Calculated properties

Q: What does r²SCAN give for BaHo2O4 (space group Pnma)?
A: The m*_DOS (electrons) is 0.70 m_e, the electron effective density of states (Nc) at 300 K is 1.5e+19 cm⁻³, the CB1–CB2 separation is 0.42 eV, the mh is 2.9 m_e, the m*_DOS,h is 3.1 m_e and the 300 K effective density of valence-band states NV is 1.4e+20 cm⁻³.

Task: estimate the r²SCAN+U result for SrSnVO5 (space group C2/c).
Answer: m*_DOS (electrons) 5.7 m_e, electron effective density of states (Nc) at 300 K 3.4e+20 cm⁻³, splitting between the lowest CB and the next like-spin CB 0.63 eV, mh 6.9 m_e, m*_DOS,h 9.5 m_e and 300 K effective density of valence-band states NV 7.3e+20 cm⁻³

Q: What does r²SCAN+U give for Sr4MnTi3O12 (space group Im-3m)?
A: The m*_DOS (electrons) is 3.3 m_e, the electron effective density of states (Nc) at 300 K is 1.5e+20 cm⁻³, the splitting between the lowest CB and the next like-spin CB is 0.19 eV, the mh is 1.9 m_e, the m*_DOS,h is 5.2 m_e and the 300 K effective density of valence-band states NV is 2.9e+20 cm⁻³.

Q: What does r²SCAN give for Li4CrTi3S8 (space group Cm)?
A: The m*_DOS (electrons) is 1.7 m_e, the electron effective density of states (Nc) at 300 K is 5.8e+19 cm⁻³, the splitting between the lowest CB and the next like-spin CB is 0.11 eV, the mh is 2.2 m_e, the m*_DOS,h is 3.2 m_e and the 300 K effective density of valence-band states NV is 1.4e+20 cm⁻³.